Rh4ScSn7 [Immm], close pair | SevenNet-0 (machine-learned potential) | interaction energy of the pair (negative for attraction) 0.087 eV
Ta4B7P [Cmmm], close pair | PET-OMat-S (machine-learned potential) | interaction energy of the pair (negative for attraction) -0.103 eV
Zr5TaAsN5 [Cm], close pair | HSE06 (remark: doubtful: it includes the strain energy of another functional's geometry) | interaction energy of the pair (negative for attraction) -1.341 eV
Mg3Ti5BiO15 [P1], close pair | PET-OMat-S (machine-learned potential) | interaction energy of the pair (negative for attraction) -0.497 eV
Hf4Zn5GaAl6 [Fmmm], middle pair | PBEsol (remark: doubtful) | interaction energy of the pair (negative for attraction) 0.003 eV
Mg6FePd5In2 [C2/m], far pair | r2SCAN+rVV10 (remark: doubtful: it includes the strain energy of another functional's geometry) | interaction energy of the pair (negative for attraction) -0.006 eV